{"compound": "Cs2RbCaF6", "space_group": "Fm-3m", "method": "r²SCAN", "magnetization [T]": 0.053, "spin polarization P at the Fermi energy [%]": -100}
{"compound": "WTl₄F₆", "space_group": "P4/mnc", "method": "r2SCAN+U", "magnetization [T]": 0.14, "spin polarization P at the Fermi energy [%]": -1}
{"compound": "U₂EuCaO₈", "space_group": "R-3m", "method": "r²SCAN", "magnetization [T]": 0.52, "spin polarization P at the Fermi energy [%]": 100}
{"compound": "CoFe₂V", "space_group": "Fm-3m", "method": "r²SCAN", "magnetization [T]": 1.36, "spin polarization P at the Fermi energy [%]": 25}
{"compound": "Mn₃BaO₆", "space_group": "C2/m", "method": "r²SCAN", "magnetization [T]": 0.39, "spin polarization P at the Fermi energy [%]": 34}
{"compound": "C₃₄H₂₈CoN₄O₁₀", "space_group": "P-1", "method": "r2SCAN+rVV10", "magnetization [T]": 0.049}
{"compound": "CuNiFe4O8", "space_group": "C2/m", "method": "r2SCAN+U", "magnetization [T]": 0.24}
{"compound": "Cu₁₂Mo₃O₃₆S₅", "space_group": "Pm", "method": "r²SCAN", "magnetization [T]": 0.035}